Mg2RuGa3 in No. 166 by r2SCAN => cell volume V (hexagonal axes, Z = 3) 294.9 Å³
tetragonal NbRu by r2SCAN => unit cell volume (Z = 1) 31.64 Å³, volume per atom 15.82 Å³
Sr2La10Ga10HfSiO36 in P3 by r2SCAN => conventional cell volume 706.8 Å³, number of atoms in the cell 60
Pd4SnSb in Pnma by r2SCAN => unit cell volume (Z = 4) 411.8 Å³